Computed values

tetragonal SrTiO3 in I4/mcm, Nb on Ti's site | HSE06 (remark: sensitive to the host's soft mode; the perfect host can distort, which the reference lacks; shallow levels aren't counted) | only stable charge: 1 e
aluminum arsenide, carbon on the arsenic site (C_As) | HSE06 (remark: shallow levels aren't counted) | only stable charge: -1 e
gallium antimonide, zinc on the gallium site (Zn_Ga) | HSE06 (remark: shallow levels aren't counted) | only stable charge: -1 e
diamond (carbon), interstitial carbon paired with oxygen at a substitutional site (C_i–O_C) | HSE06 (remark: shallow levels aren't counted) | only stable charge: 0 e
CuAu-type In0.5Ga0.5As, tellurium on the arsenic site paired with carbon on the arsenic site (Te_As–C_As), alloy with ordered site occupancy | HSE06 (remark: shallow levels aren't counted) | only stable charge: 0 e